r2SCAN+rVV10 predicts that P-3m1 Co2AlSi2(01-11) on C2/m Ga2O3(100) has a shortest distance across of 1.76 Å and an interface dipole of 0.783 eV.

r2SCAN+rVV10 gives LaFeO3(100) covered by TiIr3(110) a shortest distance across of 1.83 Å and an interface dipole of -0.07 eV.

r2SCAN+rVV10 predicts that ZnRh2O4(111) covered by Ti3Al(0001) has a shortest distance across of 1.89 Å and an interface dipole of 1.00 eV.

r2SCAN+rVV10 gives P-3m1 Sb2Te(0001) on Pnma MoO3(100) a shortest distance across of 3.03 Å and an interface dipole of -1.97 eV.

r2SCAN+rVV10 gives CaO(100) covered by V5Si3(110), lattice match 2 a shortest distance across of 2.03 Å and an interface dipole of 3.18 eV.

r2SCAN+rVV10 gives P3221 SiO2(10-10) on F-43m SiC(110) a shortest distance across of 1.51 Å.

r2SCAN+rVV10 gives P-3m1 PtTe2(0001) on P-4m2 InGaP2(100) [zincblende (110)] a shortest distance across of 3.09 Å and an interface dipole of -0.254 eV.

r2SCAN+rVV10 gives GeS(001) covered by LaSb5O12(10-14) a shortest distance across of 1.78 Å.